Computed values

* NpTaO6 in C2/m: r2SCAN Np 6d PDOS per atom integrated over occupied states 1.6, Np 6d-band center vs. VBM (occupied states) -3.31 eV, Np 5f PDOS per atom integrated over occupied states 3.4, Np 5f-band center vs. VBM (occupied states) -2.29 eV, Ta 5d PDOS per atom integrated over occupied states 2.2, Ta 5d-band center vs. VBM (occupied states) -3.55 eV
* orthorhombic CuZrTiSe4 (copper zirconium titanium selenide) in Imma: r2SCAN Cu 3d PDOS per atom integrated over occupied states 9.7, barycentre of the filled part of the Cu 3d band referenced to the Fermi energy -2.37 eV, Zr 4d PDOS per atom integrated over occupied states 2.7, Ti 3d PDOS per atom integrated over occupied states 2.7, barycentre of the filled part of the Ti 3d band referenced to the Fermi energy -2.49 eV, Se 4p PDOS per atom integrated over occupied states 4.7
* Sr3AgSbO6 in R-3c: r2SCAN O 2p PDOS per atom integrated over occupied states 5.2, O 2p-band center vs. VBM (occupied states) -2.32 eV
* trigonal copper chromium disulfide (CuCrS2) in P3m1: r2SCAN Cu 3d PDOS per atom integrated over occupied states 9.7, Cu 3d-band center vs. VBM (occupied states) -2.06 eV, Cr 3d PDOS per atom integrated over occupied states 4.7, Cr 3d-band center vs. VBM (occupied states) -2.69 eV, S 3p PDOS per atom integrated over occupied states 4.8, S 3p-band center vs. VBM (occupied states) -4.06 eV
* monoclinic intermetallic La8FeCo2 in C2/m: r2SCAN La 5d PDOS per atom integrated over occupied states 2.3, barycentre of the filled part of the La 5d band referenced to the Fermi energy -1.37 eV, La 4f PDOS per atom integrated over occupied states 0.2, barycentre of the filled part of the La 4f band referenced to the Fermi energy -1.28 eV, Fe 3d PDOS per atom integrated over occupied states 7.0, barycentre of the filled part of the Fe 3d band referenced to the Fermi energy -1.48 eV
* hexagonal NaBaPdH3 (sodium barium palladium hydride) in P6_3/mmc: r2SCAN Ba 5p PDOS per atom integrated over occupied states 6.0, Ba 5p-band center vs. VBM (occupied states) -13.10 eV, Pd 4d PDOS per atom integrated over occupied states 9.6, Pd 4d-band center vs. VBM (occupied states) -2.26 eV, H 1s PDOS per atom integrated over occupied states 1.5, H 1s-band center vs. VBM (occupied states) -3.57 eV
* monoclinic KHgICl2 in P2_1/m: r2SCAN+rVV10 Cl 3p PDOS per atom integrated over occupied states 5.7, Cl 3p-band center vs. VBM (occupied states) -1.57 eV
* Heusler Ni2TaGa: r2SCAN Ni 3d PDOS per atom integrated over occupied states 8.8, barycentre of the filled part of the Ni 3d band referenced to the Fermi energy -2.39 eV, Ta 5d PDOS per atom integrated over occupied states 4.1, barycentre of the filled part of the Ta 5d band referenced to the Fermi energy -3.31 eV, Ga 4s PDOS per atom integrated over occupied states 1.1, barycentre of the filled part of the Ga 4s band referenced to the Fermi energy -8.07 eV
* triclinic C19H16N2O2S in P-1: r2SCAN+rVV10 N 2p PDOS per atom integrated over occupied states 3.3, N 2p-band center vs. VBM (occupied states) -5.38 eV, S 3p PDOS per atom integrated over occupied states 3.9, S 3p-band center vs. VBM (occupied states) -4.03 eV
* hexagonal tantalum(IV) sulfide (TaS2) in P6_3/mmc: r2SCAN+rVV10 Ta 5d PDOS per atom integrated over occupied states 3.8, S 3p PDOS per atom integrated over occupied states 4.4, barycentre of the filled part of the S 3p band referenced to the Fermi energy -3.36 eV
* cubic intermetallic Cu2RhGa in F-43m: r2SCAN Ga 4p PDOS per atom integrated over occupied states 2.5, barycentre of the filled part of the Ga 4p band referenced to the Fermi energy -4.18 eV
* SrLaMo2O8 in I-4: r2SCAN+U O 2p PDOS per atom integrated over occupied states 4.8, O 2p-band center vs. VBM (occupied states) -4.56 eV